r2SCAN+rVV10 with HSE06 band edges gives a vacancy on the molybdenum sublattice (VMo) in 2H-molybdenum sulfoselenide [P63mc] (at the allowed chemical potentials that minimize its formation energy) a defect formation energy at the valence band maximum (q = -4) of 8.32 eV.
r2SCAN meta-GGA predicts that YPt4 [Imma] has a resistivity × MFP, worst axis of 28.8 ×10⁻¹⁶ Ω m².
r2SCAN meta-GGA gives Nb2VSb (niobium vanadium antimonide) [P42/mmc] a resistivity × MFP, worst axis of 37.9 ×10⁻¹⁶ Ω m².
r2SCAN with HSE06 band edges predicts that the scandium dodecaboride–3C-SiC(001) interface (remark: this method failed its lab check) has an n-type Schottky barrier height of 0.43 eV and a p-type Schottky barrier height of 1.79 eV.
r2SCAN meta-GGA predicts that As2GaSb [R-3m] (cell parameters taken from GaAlAs2) has a lowest Γ-point phonon frequency excluding acoustic modes (imaginary reported as negative) of 129.5 cm^-1, a ρ_ph(300 K) in the ab plane of 6.298 μΩ-cm, an e-ph resistivity at 300 K (I ∥ c) of 5.808 μΩ-cm, a λ of 0.413 and an electronic mean free path at T = 300 K of 15.02 nm.
r2SCAN meta-GGA gives orthorhombic FeO3Pr a Néel temperature excluding 4f moments of 649 K, a molecular-field ordering temperature without the contribution of the 4f moments of 880 K, a Curie–Weiss temperature excluding 4f moments of -811 K, a magnon bandwidth of 101 meV and a maximum magnon velocity v_max of 35 km s⁻¹.
r2SCAN meta-GGA gives intermetallic Y2Zn12Al5 [R-3m] a Drude plasma energy ħΩ_p of 4.02 eV, an RMS Fermi velocity of 5.55 ×10⁵ m/s, a product of resistivity and mean free path of 18.5 ×10⁻¹⁶ Ω m², a minimum unscreened plasma frequency of 3.94 eV, a maximum Drude plasma frequency of 4.18 eV and a ρλ product along the best axis of 17.1 ×10⁻¹⁶ Ω m².
r2SCAN+rVV10 predicts that La4PSnTe2 [P2/m] has a formation enthalpy of -1.65 eV/atom.
r2SCAN+rVV10 shifted to the HSE06 gap predicts that BrIrS [Pmmn] has a calculated onset–gap separation (E_onset − E_gap) of 0.02 eV and an ideal solar cell efficiency η (thickness L = 0.5 μm, direct absorption) of 32.5 %.
r2SCAN meta-GGA predicts that B2BeO4 [I-42d] has a theoretical density of 3.42 g/cm³, a formation energy ΔE_cp relative to the most competing phases of 124 meV atom⁻¹ and an atomisation energy per atom of 6.52 eV/atom.
r2SCAN+rVV10 gives a (1110)-oriented surface of MgHg2Cd2Se5 (magnesium mercury cadmium selenide) [I-4m2] (MgHg2Cd2Se5-terminated, with MgHg2Cd2Se5 beneath) an outward relaxation of surface Cd atoms relative to the slab center of -0.54 Å, an outward relaxation of surface Hg atoms relative to the slab center of -0.58 Å and an outward relaxation of surface Mg atoms relative to the slab center of -0.49 Å.
r2SCAN with HSE06 band edges gives a lutetium interstitial (Lu_{i}) in tetragonal scheelite lutetium orthoniobate a FWHM at 300 K of the luminescence from hole capture by a centre of charge +2 of 0.64 eV.
r2SCAN+rVV10 predicts that indium phosphide (111)B grown on Sb2Te2Se(0001) has a work of separation of 0.402 J/m2, a shortest nearest-neighbour distance across the interface of 3.22 Å and a dipole-induced potential shift at the interface of 0.393 eV.
PBEsol on HSE06 bands predicts that holes in CaF2 [Fm-3m] (remark: The power factor isn't converged with the carriers' mesh of wavevectors; At their thermal speed the carriers would travel less than 0.5 nm between collisions, so transport in bands, which the calculation assumes, doesn't hold) has a carrier drift mobility (300 K) of 3.3 cm2/V·s, a weighted mobility (T = 300 K) of 65 cm2/V·s, a diffusivity D (T = 300 K) of 0.085 cm²/s, a τ_m(300 K) of 4.0 fs, a relative contribution of the acoustic branches to electrical resistivity (nearest 5%) of 10 and a m*_cond(300 K) of 2.1 mₑ.
r2SCAN+rVV10 predicts that niobium phosphide (001) grown on AlGa3N4(010) [wurtzite (11-20)] has a shortest nearest-neighbour distance across the interface of 2.20 Å.
r2SCAN meta-GGA gives Sr2Cu3AlGe4 [P-4m2] an a-axis resistivity at 300 K of 15 μΩ-cm and a ρ_c(300 K) of 68 μΩ-cm.